compound, space group, theory, volume of the conventional unit cell (hexagonal axes) [Å³], number of atoms in the cell
NaNdSe2, R-3m, GAM, 359.0, 12